First-principles data

When unstrained LiTaO3 (R3c) is measured, the thermal conductivity is 4.4 W/(m K) (298 K) and the thermal conductivity is 4.2 W/(m K) (single crystal). When unstrained LiTaO3 (trigonal, R3c) is measured, the thermal conductivity is 4.4 W/(m K).
Q: What does r2SCAN give for ferroelectric LiTaO3 [R3c] (-3% uniaxial strain along [0001])?
A: The lowest optical phonon frequency at Γ (imaginary shown as negative) is 142.7 1/cm, the direction-averaged lattice contribution to the thermal conductivity at 300 K is 7.283 W/(m K), the in-plane (⊥ c) lattice thermal conductivity at 300 K is 6.481 W/(m K), the c-axis phonon thermal conductivity κph at T = 300 K is 8.888 W/(m K) and the κl,avg (300 K, no isotope scattering) is 7.302 W/(m K).

Q: What does r2SCAN+rVV10 give for a-Si26.2Sr16.1O36.4N21.4 (remark: a learned potential made the glass)?
A: The harmonic vibrational heat capacity per unit mass at 100 K is 0.223 J/(g K), the harmonic vibrational heat capacity per unit mass at 150 K is 0.329 J/(g K), the harmonic vibrational heat capacity per unit mass at 200 K is 0.416 J/(g K), the harmonic vibrational heat capacity per unit mass at 250 K is 0.487 J/(g K), the harmonic vibrational heat capacity per unit mass at 300 K is 0.544 J/(g K) and the harmonic vibrational heat capacity per unit mass at 400 K is 0.628 J/(g K).

Q: What does r2SCAN+U give for Np3PbK4O12 [Im-3m]?
A: The enthalpy of formation is -2.61 eV atom⁻¹.

Task: estimate the r2SCAN+SOC result for holes in ZrOTe [P4/nmm] (remark: The undoped crystal's own electrons and holes change the coefficient by 10 μV/K or more up to 10¹⁸ per cm³ at 600 K and up to 10¹⁹ at 900 K, and the second set's often at heavier doping and lower temperature too. Those values hang on the gap, and on giving electrons and holes the same relaxation time. r2SCAN usually makes a gap too narrow. HSE06 gives these bands a gap of 1.04 eV).
Answer: maximum power factor divided by relaxation time at 300 K 12 ×10¹⁰ W/(m K² s), maximum power factor divided by relaxation time at 600 K 42 ×10¹⁰ W/(m K² s) and maximum power factor divided by relaxation time at 900 K 76 ×10¹⁰ W/(m K² s)

Task: estimate the r2SCAN+rVV10 with HSE06 band edges result for Pm on Mg's site in Mg2BrCl3 [R-3m] (site 3a at 0 0 0, in the growth that favours it most).
Answer: E_form (EF at midgap) -0.08 eV

Q: What does r2SCAN give for CsPd9Te4 [I4/mcm]?
A: The volumetric mass density is 9.52 g/cm^3, the energy above the lowest-energy combination of other phases is 146 meV atom⁻¹, the E_coh is 3.60 eV atom⁻¹ and the DOS at the Fermi level is 0.74 per eV per atom.

Task: estimate the r2SCAN+rVV10 result for C16H20Br6N6O2Re [P-1].
Answer: TCW 1.1 K

As measured, CuFeO2 (delafossite, R-3m) has a band gap of 1.5 eV.
Q: What does PBEsol+DMFT at 600 K, paramagnetic give for 2H delafossite copper(I) ferrite (double counting: following, kelvin: 600)?
A: The DMFT-calculated electronic gap of the paramagnet is 2.8 eV, the largest long-time local moment (z component, paramagnetic DMFT) is 4.74 μB and the largest equal-time local moment ⟨m_z²⟩^(1/2) from dynamical mean-field theory (DMFT) is 4.76 μB.

Q: What does r2SCAN+SOC give for GaMnSr2O5 [Ima2]?
A: The MAE per unit volume is 0.90 MJ/m³ and the magnetic anisotropy energy (MAE) is 0.68 meV per magnetic atom.

Task: estimate the r2SCAN shifted to the HSE06 gap result for K2NpO4(O2) [C2/m].
Answer: principal refractive index at 589 nm (axis inclined 29° to c) 1.66, real part of the refractive index for E ∥ b at 589 nm 1.82 and index of refraction at 11° to the a-axis for a wavelength of 589 nm 1.88

Q: What does r2SCAN give for Sn2ZnBeAs4 [I-4]?
A: The Be RMS displacement per axis at 0 K is 0.070 Å, the Zn RMS displacement per axis at 0 K is 0.047 Å, the Sn RMS displacement per axis at 0 K is 0.038 Å and the As RMS displacement per axis at 0 K is 0.041 Å.

Task: estimate the LDA result for Ti2AuNi3Al2 [P-4m2].
Answer: enthalpy of formation -0.59 eV atom⁻¹

Task: estimate the r2SCAN with HSE06 band edges result for substitutional Ti on the Si site (TiSi) in tetragonal silicon(IV) sulfide.
Answer: emission FWHM at 300 K for hole capture in charge state -1 0.35 eV

Q: What does PET-OMat-S (machine-learned potential) give for InTl2CsCl6 [R3] (remark: without LO-TO splitting)?
A: The highest Γ-point phonon frequency is 244 1/cm.

Task: estimate the r2SCAN result for InZnNb4C2 [P-6m2].
Answer: real dielectric function ε1(633 nm) 5.2 and imaginary relative permittivity (2nk) at 633 nm 17

Task: estimate the r2SCAN+U result for NiCsO2F [Cmcm].
Answer: elastic shear modulus 14 GPa and modulus of elasticity in tension 38 GPa